{"formula": "Sc3RhNi2", "sg": "P4/mmm", "xc": "PET-OMat-S (machine-learned potential)", "unit cell volume (Z = 1) [Å³]": 97.35, "volume per atom [Å³]": 16.22}
{"formula": "3R-niobium(IV) selenide", "sg": "R3m, #160", "xc": "r²SCAN+D3", "cell volume (hexagonal axes, 9 atoms) [Å³]": 200.5}
{"formula": "cubic Ag2O", "sg": "Pn-3m", "xc": "PBE", "volume of the unit cell (6 atoms) [Å³]": 112.6}
{"formula": "TiTa6", "sg": "R-3", "xc": "PBEsol", "unit-cell volume (hexagonal axes, Z = 3) [Å³]": 367.3}
{"formula": "GeHfO4", "sg": "P321, #150", "xc": "r2SCAN", "cell volume [Å³]": 256.0, "number of atoms in the cell": 12, "volume per atom [Å³]": 21.34}
{"formula": "Sn2GeSi", "sg": "Pm, #6", "xc": "PBEsol", "unit cell volume [Å³]": 220.5, "number of formula units Z": 2}
{"formula": "ThCr2Si2-type BaPd2As2", "sg": "I4/mmm, #139", "xc": "PBE", "unit cell volume [Å³]": 222.1, "number of atoms in the cell": 10}
{"formula": "ZrFe5O3", "sg": "P31m, #157", "xc": "SevenNet-0 (machine-learned potential)", "unit cell volume [Å³]": 119.3, "number of atoms in the cell": 9}
{"formula": "Mg4Ag5Sn", "sg": "P4/mmm, #123", "xc": "r²SCAN+D3(BJ)-ATM", "unit-cell volume (Z = 1) [Å³]": 184.5, "volume per atom [Å³]": 18.45}
{"formula": "Sr2Pd3Sb3", "sg": "Immm, #71", "xc": "r²SCAN+rVV10", "unit cell volume [Å³]": 787.2, "number of formula units Z": 4, "volume per atom [Å³]": 24.60}
{"formula": "Zn8Al7GeSiP7S8", "sg": "Cm, #8", "xc": "r²SCANh", "cell volume V (64 atoms) [Å³]": 1290}
{"formula": "Ca2Pd3Cd", "sg": "R-3m, #166", "xc": "r2SCAN", "unit-cell volume (hexagonal axes, Z = 3) [Å³]": 360.7, "volume per atom [Å³]": 20.04}
{"formula": "Na2CdZnP2", "sg": "Pmmn", "xc": "HSE06", "unit cell volume [Å³]": 260.6, "number of atoms in the cell": 12}
{"formula": "FeW3B4", "sg": "Pc, #7", "xc": "MACE-MPA-0 (machine-learned potential)", "unit cell volume (16 atoms) [Å³]": 160.6, "volume per atom [Å³]": 10.04}
{"formula": "Mg2Ge3O8", "sg": "C2/m, #12", "xc": "PBEsol", "unit cell volume (26 atoms) [Å³]": 271.3, "volume per atom [Å³]": 10.44}
{"formula": "NaMnO2 (sodium manganese(III) oxide)", "sg": "I4_1/amd, #141", "xc": "HSE06", "unit cell volume [Å³]": 339.8, "number of atoms in the cell": 32}
{"formula": "TiCrB2", "sg": "Amm2, #38", "xc": "r2SCAN", "conventional cell volume [Å³]": 73.84, "number of formula units Z": 2}
{"formula": "defect chalcopyrite cadmium selenogallate", "xc": "LAK", "conventional cell volume (14 atoms) [Å³]": 384.0}
{"formula": "TaW5Nb", "sg": "Fmm2", "xc": "GAM", "cell volume [Å³]": 460.5, "number of formula units Z": 4, "volume per atom [Å³]": 16.45}
{"formula": "Fr2NaAsI6", "sg": "Fm-3m, #225", "xc": "r²SCAN+rVV10", "cell volume V [Å³]": 1680, "number of atoms in the cell": 40}
{"formula": "TlGaSe2 (thallium gallium selenide)", "sg": "C2/m, #12", "xc": "r²SCAN+rVV10", "cell volume (16 atoms) [Å³]": 443.2}
{"formula": "La2Cu3Ga2", "sg": "C2/m, #12", "xc": "r2SCAN", "volume of the unit cell (Z = 2) [Å³]": 293.9, "volume per atom [Å³]": 20.99}
{"formula": "C4H6Cl10Si4", "sg": "P-1, #2", "xc": "HSE06+D3", "volume of the conventional unit cell (24 atoms) [Å³]": 477.3}
{"formula": "MgZn3S2Se2", "sg": "R3m", "xc": "SevenNet-l3i5 (machine-learned potential)", "unit-cell volume (hexagonal axes) [Å³]": 543.6, "number of formula units Z": 3}